Computed values

* CaSn2S3 (space group #139), conduction-band electrons: HSE06+SOC thermopower at 600 K for a doping level of 1e+18 cm⁻³ -329 μV K⁻¹, thermopower at 600 K for a doping level of 1e+19 cm⁻³ -334 μV K⁻¹, thermopower at 600 K for a doping level of 1e+20 cm⁻³ -145 μV K⁻¹, thermopower at 600 K for a doping level of 1e+21 cm⁻³ -50 μV K⁻¹
* W5Ag3 (space group #35): r²SCAN a-axis lattice constant 3.145 Å, unit cell dimension b 4.442 Å, c-axis length 18.71 Å, ρ 15.79 g/cm3, average nearest-neighbor distance 2.721 Å
* Cmcm TiSi2(021)/Pbca ZnAs(100) junction: r2SCAN+rVV10 (remark: this method failed a lab check: work of separation) interface separation energy 1.21 J m⁻²
* amorphous Al23.7P8.8B4O63.5: r2SCAN+rVV10 (remark: a learned potential made the glass) optical relative permittivity ε_opt 2.51, total static dielectric constant 6.16
* RbB4N4 (space group #187): r2SCAN+rVV10 polarization-dependent reflectance difference (1550 nm) 36 points
* KLi2F3 (space group #71): r²SCAN CBM effective mass 0.66 m_e
* CuTi2Sb2P (space group Cm): GGA-PBEsol speed of sound (longitudinal, polycrystalline) 5.215 km s⁻¹, isotropic aggregate V_S 2.795 km s⁻¹, Θ_D (elastic) 358.2 K
* Ga2Se3 (space group #60): GGA-PBEsol N(E) within ~0.4 eV of E_F 0.294 states/eV per atom
* HfZrO4 (space group P21), Zn on Zr's site, in the growth that favours it most: r2SCAN with HSE06 band edges (remark: further charges may be stable) defect formation energy at the valence band maximum (q = 0) 3.48 eV, defect formation energy at the valence band maximum (q = -2) 5.98 eV
* Y3Ni2Ga7 (space group #65): r²SCAN bulk modulus K 94 GPa
* Sc2MnIn (space group #123): r²SCAN plasma frequency ω_p 3.94 eV, root-mean-square Fermi velocity 3.90 ×10⁵ m/s, ρλ 14.7 ×10⁻¹⁶ Ω m², smallest principal plasma frequency 3.04 eV, largest intraband plasma frequency 4.31 eV, resistivity scaling figure of merit ρλ for the best axis 12.7 ×10⁻¹⁶ Ω m²
* Cu2Al2Te3Se (space group #5), Si_Al: r2SCAN+rVV10 with HSE06 band edges zero-phonon line energy E_ZPL for capture of a hole by the defect with charge 0 1.32 eV, Franck–Condon shift for hole capture at charge 0 0.30 eV, average phonon energy ⟨ħω⟩ for hole trapping at a defect of charge 0 19 meV, lower bound on the HR factor for hole capture at charge 0 15.4, classical barrier for nonradiative hole capture in charge state 0 0.89 eV, peak emission energy E_em for hole capture at charge 0 (if radiative) 1.03 eV
* Na2CdGeSe4 (space group I-42m): MACE-MPA-0 (machine-learned potential) E_f -0.71 eV per atom
* In3Ga2 (space group #127): r²SCAN gallium electric field gradient (V_zz) -3.37 ×10²¹ V/m², Ga-site field-gradient asymmetry parameter 0.17, Ga quadrupolar coupling constant C_Q (absolute value) 13.9 MHz, highest NQR transition frequency for Ga 6.99 MHz
* MoO3 (space group #33), F_O, site 4a at 0.2 0.29 0.46, in the growth that favours it most: r2SCAN with HSE06 band edges (remark: further charges may be stable) defect formation energy at the valence band maximum (q = +1) -2.44 eV
* CaHo2Te2Se2 (space group P2/m), (20-1) surface: r2SCAN+rVV10 E_surf 0.68 J m⁻²
* LiBa2B5O10 (space group #11): r²SCAN bulk modulus K 77 GPa
* RhPt3Sn4 (space group P2/m): r²SCAN (remark: metallic, and in good metals electrons carry most of the heat) bulk-to-shear modulus ratio 2.95, speed of sound (longitudinal) 4.18 km s⁻¹, v_t 2.02 km s⁻¹, mean sound velocity v_m 2.27 km s⁻¹, Θ_D 249 K, κ_min 0.62 W/m·K
* Sc6BS5 (space group #12): r²SCAN plasma frequency ω_p 4.21 eV, root-mean-square Fermi velocity 5.57 ×10⁵ m/s, ρλ 15.9 ×10⁻¹⁶ Ω m², smallest principal plasma frequency 4.10 eV, largest intraband plasma frequency 4.33 eV, resistivity scaling figure of merit ρλ for the best axis 14.8 ×10⁻¹⁶ Ω m²
* Ti4O5 (space group #87), j: 0.9, double counting: following, kelvin: 600: r2SCAN+DMFT at 600 K with J = 0.9 eV, paramagnetic calculated paramagnetic-phase band gap from dynamical mean-field theory 0.0 eV, max. long-lived local moment m_z (DMFT, PM phase) 0.27 μ_B, largest instantaneous local magnetic moment along one axis from DMFT 1.50 μ_B
* C16H28Mg3N2O24 (space group P-1): r2SCAN+rVV10 number of electrons in occupied 2p states per N atom 3.6, occupied N 2p band centre relative to the VBM -3.61 eV, number of electrons in occupied 1s states per H atom 0.4, occupied H 1s band centre relative to the VBM -6.41 eV, number of electrons in occupied 2p states per C atom 2.4, occupied C 2p band centre relative to the VBM -4.91 eV
* rock-salt ScBi (space group Fm-3m), (100) surface: r2SCAN+rVV10 work function Φ 4.18 eV
* Sc3MoRu4 (space group #123): r²SCAN real permittivity ε′ at 633 nm -1.5, ε_2 at 633 nm 25
* C12H13CuN3O6 (space group #2): r2SCAN+rVV10 m_h at 4° to [100] 5.3 m_e, effective mass of holes at 12° to the ac-plane normal 28 m_e